Calculations on marcasite-type RuP2 (space group Pnnm) with DFT (PBE) yield a net moment of 0.00 μB/formula unit.

With HSE06+D3, we obtain for Cu₂O₆SeSi (space group P-1) a net moment of 0.00 μB/formula unit.

Calculations on Co3Ag3In2Bi2 (space group Pmm2) with r2SCAN meta-GGA (remark: another spin order may be lower) yield a net moment of 2.84 μB/formula unit.

With r2SCAN meta-GGA, we obtain for Ag8ZnGa7O16 (space group R-3m) (remark: the magnetic order is undecided) a net moment of 0.95 μB/formula unit.

Calculations on AlCo₃Hf₃In₂Ir₃ (space group Imm2) with HISS (remark: another spin order may be lower) yield a net moment of 3.0 μB/formula unit.

Calculations on MnRhSi (space group Pnma) with DFT (PBE) yield a net moment of 3.41 μB/formula unit.

Calculations on Ba2Rh2Sn (space group Immm) with r2SCAN meta-GGA yield a net moment of 0.00 μB/formula unit.

Calculations on CoNiSi₂Zr (space group I-4m2) with DFT (PBEsol) (remark: other calculations of this phase find no net moment) yield a net moment of 0.55 μB/formula unit.